PET-MAD, anharmonic (SCPH), at 300 K, on a structure that the potential relaxed and DFT didn't gives tetragonal PbLi2GeS4 (space group I-42m) (temperature: 300) an equilibrium volume at room temperature (SCPH, MLIP) of 21.45 Å³ per atom and a S_vib (300 K, SCPH, MLIP) of 248.0 J/(mol K).
PET-OMAD, anharmonic (SCPH), at 300 K, on a structure that the potential relaxed and DFT didn't gives cubic CaIn5O8 (calcium indium oxide) (space group F-43m) (temperature: 300) an equilibrium volume at room temperature (SCPH, MLIP) of 14.38 Å³ per atom and a S_vib (300 K, SCPH, MLIP) of 321 J/(mol K).